DFT results

With SevenNet-0 (machine-learned potential), we obtain for Co3Ni (Pmmn) an E_form of 0.02 eV/atom. With DFT-r2SCAN, we obtain for Fe2TiSi (P4/mmm) an E_form of -0.41 eV/atom. Calculations on RbCrP2Se2S5 (C2) with r2SCAN+rVV10 yield an E_form of -0.67 eV/atom. Calculations on YCu5As (P4/mmm) with DFT-HSE06 (remark: doubtful: it includes the strain energy of another functional's geometry) yield an E_form of 0.07 eV/atom. Calculations on CsKCa2P2 (P4mm) with DFT-PBEsol yield an E_form of -0.81 eV/atom. With DFT-r2SCAN, we obtain for Y2Pt9Ge (P4/mmm) an E_form of -0.78 eV/atom. With PET-OMat-S (machine-learned potential), we obtain for Nb5Ir (Cmmm) an E_form of -0.26 eV/atom. Calculations on Ru2CoAl3 (P4/mmm) with DFT-r2SCAN yield an E_form of -0.65 eV/atom. Calculations on MgZrSnO4 (Pnma) with r2SCAN+rVV10 yield an E_form of -2.78 eV/atom. Calculations on TiCo4Cu (F-43m) with DFT (LDA) yield an E_form of -0.11 eV/atom. With DFT-PBEsol, we obtain for Ca2Ag2MnNi7 (Pm) an E_form of -0.03 eV/atom. With DFT-r2SCAN, we obtain for BaThF6 (P-1) an E_form of -4.38 eV/atom. With vdW-DF2, we obtain for V3C (Cmcm) an E_form of -0.28 eV/atom. With DFT-r2SCAN, we obtain for Y4AuO7 (C2/m) an E_form of -3.11 eV/atom. Calculations on MgGeSe3 (Pnma) with DFT (LDA) (remark: doubtful: it includes the strain energy of another functional's geometry) yield an E_form of -0.44 eV/atom. Calculations on Ca3STe2 (P-3m1) with DFT-r2SCAN yield an E_form of -2.05 eV/atom. Calculations on Sr2NBr (R-3m) with DFT-r2SCAN yield an E_form of -1.52 eV/atom. Calculations on K2SnO3 (Pnma) with DFT-HSE06 yield an E_form of -1.61 eV/atom. Calculations on Ti3PtN (R-3c) with DFT-r2SCAN yield an E_form of -1.36 eV/atom. Calculations on VWCr4 (Pmma) with DFT-r2SCAN (remark: doubtful: it includes the strain energy of another functional's geometry) yield an E_form of 0.25 eV/atom. Calculations on VZn2Al (P4/mmm) with DFT-r2SCAN yield an E_form of -0.20 eV/atom. Calculations on Na2ZnGe2S6 (Cc) with DFT (LDA) yield an E_form of -0.73 eV/atom. With rev-vdW-DF2, we obtain for Ta5Nb5C2N3 (P3m1) (remark: doubtful: it includes the strain energy of another functional's geometry) an E_form of -0.81 eV/atom. When TiTe2 (P-3m1) is measured, the formation enthalpy is -50.9 kcal/mol. With vdW-DF2, we obtain for 1T-TiTe2 (P-3m1) an E_form of -0.66 eV/atom. With DFT-PBEsol, we obtain for In2SiBi2 (C2/m) an E_form of 0.21 eV/atom. With r2SCAN+U, we obtain for AlVO2(BO3) (P-1) an E_form of -2.81 eV/atom. Experimentally, Ce2O2S (P-3m1) has a formation enthalpy of -430 kcal/mol (298 K). With DFT-r2SCAN, we obtain for Ce2O2S (P-3m1) an E_form of -3.39 eV/atom. Calculations on YLuBiO2 (Cmmm) (1/1 SL) with MACE-MPA-0 (machine-learned potential) yield an E_form of -2.77 eV/atom. With r2SCAN+SOC, we obtain for Ta4Nb5 (P-3m1) (remark: doubtful: it includes the strain energy of another functional's geometry) an E_form of 0.00 eV/atom. With r2SCAN+D4, we obtain for mullite-type Bi2Fe4O9 an E_form of -1.59 eV/atom. Calculations on Li3GdAs2 (P-3m1) with PET-OMat-S (machine-learned potential) yield an E_form of -1.00 eV/atom. Calculations on ErAgSn (P63mc) with DFT-r2SCAN yield an E_form of -0.64 eV/atom.